HfCoSi (space group Pnma) by r²SCAN → hyperbolic bandwidth 0.00 eV, chroma C* 4, L* 76, a* (redness/greenness) -1, b* component in CIE L*a*b* color space 4, minimum plasma energy over polarizations 1.79 eV
Pr4BiPdTe3 (space group R3m) by r2SCAN+rVV10 → hyperbolic bandwidth 0.00 eV, chroma C* 5, L* 60, a* (redness/greenness) -3, b* component in CIE L*a*b* color space -3, minimum plasma energy over polarizations 4.14 eV
Hg5Te4Se (space group R3m) by r2SCAN+rVV10 → hyperbolic bandwidth 0.00 eV, chroma C* 7, L* 68, a* (redness/greenness) 1, b* component in CIE L*a*b* color space 7, solar absorptance of a flat surface 65 %
Ag2CuAsSe4 (space group I-4) by r²SCAN → hyperbolic bandwidth 0.00 eV, chroma C* 9, L* 61, a* (redness/greenness) -1, b* component in CIE L*a*b* color space -9, solar absorptance of a flat surface 67 %
CaNiRuB2 (space group C2/c) by r²SCAN → hyperbolic bandwidth 0.00 eV, chroma C* 7, L* 75, a* (redness/greenness) -1, b* component in CIE L*a*b* color space 7, minimum plasma energy over polarizations 2.51 eV
Au4InSb3 (space group Cmmm) by r2SCAN+rVV10 → hyperbolic bandwidth 0.00 eV, chroma C* 1, L* 92, a* (redness/greenness) 0.00, b* component in CIE L*a*b* color space -1, minimum plasma energy over polarizations 7.70 eV
ErCu4Ge2 (space group P4_2/mnm) by r²SCAN → hyperbolic bandwidth 0.00 eV, chroma C* 4, L* 77, a* (redness/greenness) 0.00, b* component in CIE L*a*b* color space 4, minimum plasma energy over polarizations 3.34 eV
Bi5Se8 (space group F-43m) by r²SCAN → hyperbolic bandwidth 0.00 eV, chroma C* 9, L* 67, a* (redness/greenness) 3, b* component in CIE L*a*b* color space -8, minimum plasma energy over polarizations 0.71 eV